- Sr5Ga2F16 [Ccce]: r²SCAN 50 K vibrational entropy 60 J/(mol K), 100 K vibrational entropy 186 J/(mol K), 200 K vibrational entropy 432 J/(mol K), 298 K vibrational entropy 621 J/(mol K), 600 K vibrational entropy 991 J/(mol K), 1000 K vibrational entropy 1276 J/(mol K)
- Sc4Pd2Pt3 [C2/m]: r²SCAN ΔE_hull 97 meV atom⁻¹, atomization energy per atom 5.68 eV/atom, density of states at the Fermi energy 0.54 per eV per atom, band value of the electronic specific heat coefficient 11.52 mJ/(mol K²), ρ 10.41 g/cm^3, ΔH_f (incl. SOC) -1.069 eV/atom
- Ho11In6Si4 [I4/mmm]: r²SCAN ΔE_hull 0.0 meV atom⁻¹, density of states at the Fermi energy 0.45 per eV per atom, band value of the electronic specific heat coefficient 22.1 mJ/(mol K²), ρ 8.34 g/cm^3
- BiIrSe [P213]: r²SCAN molar heat capacity at constant volume at 50 K 24.0 J/(mol K), molar heat capacity at constant volume at 100 K 51.6 J/(mol K), molar heat capacity at constant volume at 200 K 67.5 J/(mol K), molar heat capacity at constant volume at 298 K 71.4 J/(mol K), molar heat capacity at constant volume at 600 K 74.1 J/(mol K), molar heat capacity at constant volume at 1000 K 74.4 J/(mol K)
- Al4GeS7 [Pmn21]: r²SCAN 50 K vibrational entropy 40 J/(mol K), 100 K vibrational entropy 108 J/(mol K), 200 K vibrational entropy 230 J/(mol K), 298 K vibrational entropy 325 J/(mol K), 600 K vibrational entropy 517 J/(mol K), 1000 K vibrational entropy 666 J/(mol K)
- NbAsP [P4/nmm]: PBEsol+DMFT γ 3.267 mJ/(mol K²)
- otavite (CdCO3) [R-3c], at p = 4.5 GPa: r²SCAN lowest zone-center optical phonon frequency (negative if imaginary) 68.55 cm⁻¹, average linear thermal expansion coefficient at 300 K 5.245 ×10⁻⁶ K⁻¹, mode-averaged Grüneisen parameter at T = 300 K 0.779, heat capacity C_p at 300 K 79.60 J/(mol K), entropy at 298.15 K 93.65 J/(mol K) [measured: CdCO3 (R-3c) at ambient pressure: heat capacity = 82.4 J/(mol K) (298 K), standard entropy = 25.2 cal/(mol K) (298 K); CdCO3 (calcite type, R-3c) at ambient pressure: linear thermal expansion coefficient = -2.13 10⁻⁶/K (in the basal plane, 298 K)]
- ErSi2 [Cmcm]: r²SCAN ΔE_hull 111 meV atom⁻¹, density of states at the Fermi energy 0.41 per eV per atom, band value of the electronic specific heat coefficient 2.88 mJ/(mol K²), ρ 6.35 g/cm^3 [measured: ErSi2 (P6/mmm): density = 7.31 g/cm³ (X-ray density)]
- Y3Mg4Cu2 [C2/m]: r²SCAN ΔE_hull 98 meV atom⁻¹, atomization energy per atom 3.07 eV/atom, density of states at the Fermi energy 0.61 per eV per atom, band value of the electronic specific heat coefficient 12.87 mJ/(mol K²), ρ 3.81 g/cm^3
- Mn3TiS6 [R3]: r²SCAN 50 K vibrational entropy 20 J/(mol K), 100 K vibrational entropy 81 J/(mol K), 200 K vibrational entropy 202 J/(mol K), 298 K vibrational entropy 290 J/(mol K), 600 K vibrational entropy 456 J/(mol K), 1000 K vibrational entropy 582 J/(mol K)
- LaAu2ZnGa2 [P-3m1]: r²SCAN ΔE_hull 92 meV atom⁻¹, atomization energy per atom 3.56 eV/atom, density of states at the Fermi energy 0.45 per eV per atom, band value of the electronic specific heat coefficient 6.30 mJ/(mol K²), ρ 10.19 g/cm^3, ΔH_f (incl. SOC) -0.586 eV/atom
- Ti2NbSn [Ama2]: r²SCAN ΔE_hull 56 meV atom⁻¹, atomization energy per atom 5.07 eV/atom, density of states at the Fermi energy 1.09 per eV per atom, band value of the electronic specific heat coefficient 10.28 mJ/(mol K²), ρ 6.99 g/cm^3, ΔH_f (incl. SOC) -0.302 eV/atom
- ScFe5Ga7 [Imm2]: r²SCAN ΔE_hull 12 meV atom⁻¹, atomization energy per atom 3.89 eV/atom, density of states at the Fermi energy 0.41 per eV per atom, band value of the electronic specific heat coefficient 12.6 mJ/(mol K²), ρ 7.31 g/cm^3
- NaMg3Al6Si6O18(BO3)3(OH)4 [R3m]: r²SCAN molar heat capacity at constant volume at 50 K 49 J/(mol K), molar heat capacity at constant volume at 100 K 216 J/(mol K), molar heat capacity at constant volume at 200 K 572 J/(mol K), molar heat capacity at constant volume at 298 K 805 J/(mol K), molar heat capacity at constant volume at 600 K 1118 J/(mol K), molar heat capacity at constant volume at 1000 K 1237 J/(mol K)
- Pd3Ga2 [R-3m]: r²SCAN ΔE_hull 37 meV atom⁻¹, atomization energy per atom 4.21 eV/atom, density of states at the Fermi energy 0.18 per eV per atom, band value of the electronic specific heat coefficient 2.15 mJ/(mol K²), ρ 10.39 g/cm^3
- ZnSnAsP [I212121]: r²SCAN molar heat capacity at constant volume at 50 K 28.4 J/(mol K), molar heat capacity at constant volume at 100 K 57.6 J/(mol K), molar heat capacity at constant volume at 200 K 84.0 J/(mol K), molar heat capacity at constant volume at 298 K 92.0 J/(mol K), molar heat capacity at constant volume at 600 K 97.6 J/(mol K), molar heat capacity at constant volume at 1000 K 99.2 J/(mol K)